SnTbO₃Cl (C2/m, No. 12) was studied in r2SCANh (remark: 4f levels left out), where its calculated Eg^dir equals 4.98 eV and its calculated fundamental gap including spin–orbit effects equals 4.93 eV.
Within PET-MAD-S 1.6 (machine-learned potential), Na2LaYSe4 (P2/m) is found to have a formation enthalpy of -2.02 eV/atom.
Within DFT-r2SCAN, CaAuZn2Ga (Imm2) is found to have an imaginary part of the dielectric constant due to interband transitions at 0.5 eV of 67, an imaginary part of the dielectric constant due to interband transitions at 0.75 eV of 27, an imaginary part of the dielectric constant due to interband transitions at 1 eV of 26, an imaginary part of the dielectric constant due to interband transitions at 1.25 eV of 26, an imaginary part of the dielectric constant due to interband transitions at 1.5 eV of 23 and an imaginary part of the dielectric constant due to interband transitions at 2 eV of 15.
Within PET-OMat (a learned potential that was trained on PBE), at its own relaxed structure and not DFT's, Rh2S3 (Pbcn) is found to have a formation enthalpy of -0.47 eV/atom. Experiment gives it a formation enthalpy of -262.47 kJ/mol, or -0.54406 eV/atom (298 K).